Calculated properties

Cd(BF4)I in C2/m; r2SCAN+rVV10 shifted to the HSE06 gap; static refractive index n(0) 1.69; electronic dielectric constant 2.85; refractive index n (λ = 589 nm) 1.72; birefringence in the long-wavelength limit 0.225; birefringence at 589 nm 0.260; Abbe value 27
Nb5TaC3 in #146; HISS; DOS within ~0.4 eV of EF 0.242 states/eV per atom
HgBaSiSe4 in #40; r2SCAN+rVV10; Bader partial charge averaged over Ba sites 1.50 e; Bader partial charge averaged over Hg sites 0.45 e; Bader partial charge averaged over Si sites 2.24 e; Bader partial charge averaged over Se sites -1.05 e
palmierite-type V2Sr3O8(10-11) surface, a different cut; r²SCAN; surface energy per unit area 1.1 J m⁻²
Ca5Zr3F22 in P21212; r²SCAN; dimensionless Fröhlich hole–phonon coupling constant 17.0; effective LO phonon energy ħω_LO 54 meV
orthorhombic KCN in #59; MS2; E_form -0.3 eV atom⁻¹; vs lab value: KCN (Fm-3m): formation enthalpy -28.1 kcal/mol (298 K)
TlPdF3 in Pm-3m; HSE06; DOS within ~0.2 eV of EF 0.239 states/eV per atom; C11 71.77 GPa; C12 80.09 GPa; C44 17.00 GPa
C28H26Mn2N4O10 in P-1, (011) surface, ending in H (out of CH) over 2 H (out of C3H3O), 2 H, half a plane of C, C3HO (out of C3H3O), H, C (out of CH) and CHNO, from the bulk band edges; HSE06; surface ionization energy 5.2 eV
Cu2Ag2AsO6 in #12; r²SCAN; bulk modulus K 87 GPa
Pr3Si6N11 in #100; r²SCAN; bulk modulus K 163 GPa
Hf3CuAl3Ge2 in P-62m; r²SCAN; CIE L* 78; CIE a* 0.00; colour coordinate b* 0.00; chroma (C*ab) 0.00
SbCl5 in #194; PBEsol+D3(BJ); conduction-band effective mass 0.59 mₑ
Mn2Rb3GeBr9 in #164; r2SCAN+U+rVV10; Vzz(Mn) 0.051 ×10²¹ V/m²; η of the EFG at Mn 0.00; magnitude of CQ(Mn) 0.408 MHz; highest Mn NQR frequency 0.122 MHz; Vzz(Ge) 0.048 ×10²¹ V/m²; η of the EFG at Ge 0.00
Sr3Ca3HfO8 in C2/m, +1% uniaxial strain along [001]; HSE06; maximum first-shell bond length around hafnium 2.125 Å; mean ε_trans -0.224 %
Y4Te7 in #111; r2SCAN+rVV10; computed band gap 0.0 eV
Y8PtTe4S3 in R-3m; r2SCAN+rVV10; (ρλ)_max (worst transport axis) 39.4 ×10⁻¹⁶ Ω m²
ScCuOS in #166; r²SCAN; in-plane (ab) hole effective mass 0.93 mₑ; c-axis hole effective mass 6.0 mₑ
Ni5Al3 in Cmmm; r²SCAN; mean energy for a set of vacant lattice sites 1.31 eV
MnNiF6 in #148; r2SCAN+U; mean local plus induced spin moment per Ni atom 2 Bohr magnetons; mean local plus induced spin moment per Mn atom 3 Bohr magnetons
ordered Ba0.5Ca1.5Zn in #99; r²SCAN; E_form -0.1 eV atom⁻¹
TeO2 in #2, n-type conduction; r2SCAN + SOC; thermopower at 900 K for a doping level of 1e+18 cm⁻³ -751 μV/K; thermopower at 900 K for a doping level of 1e+19 cm⁻³ -553 μV/K; thermopower at 900 K for a doping level of 1e+20 cm⁻³ -355 μV/K; thermopower at 900 K for a doping level of 1e+21 cm⁻³ -159 μV/K
AuFrBr2Cl in #139; r²SCAN; r2SCAN band gap without spin-orbit coupling 0.51 eV
bismuthinite (Bi2S3); r2SCAN+rVV10, corrected for spin-orbit coupling; E_form -0.3 eV atom⁻¹; vs lab value: formation enthalpy -34.2 kcal/mol, or -0.297 eV/atom (bismuthinite)
PtRh2ScB in #123; PBEsol; lowest zone-center optical phonon frequency (negative if imaginary) 88.74 cm^-1